We ran r²SCAN on Ca3AuN in Pm-3m and found that its formation energy E$_{f}$ of the most favorable swap defect between two different elements is 3.87 eV.
We ran r2SCAN+rVV10 on HgAlSbTe in #160 (elements: metals) and found that its formation energy E$_{f}$ of the most favorable swap defect between two different elements is 0.06 eV.
We ran r²SCAN on L10 FeAu and found that its formation energy E$_{f}$ of the most favorable swap defect between two different elements is 0.09 eV.
We ran r²SCAN on HfFeSi$_{2}$ in #55 (elements: metals) and found that its formation energy E$_{f}$ of the most favorable swap defect between two different elements is 2.03 eV.
We ran HSE06 on Ag$_{2}$Al$_{2}$SeS$_{3}$ in #5 and found that its formation energy E$_{f}$ of the most favorable swap defect between two different elements is 1.94 eV.
We ran r²SCAN on Ta$_{5}$Mo$_{3}$ in #123 and found that its formation energy E$_{f}$ of the most favorable swap defect between two different elements is 0.35 eV.
We ran HSE06 on ScZn2KSe4 in P-3m1 (elements: metals) and found that its formation energy E$_{f}$ of the most favorable swap defect between two different elements is 1.76 eV.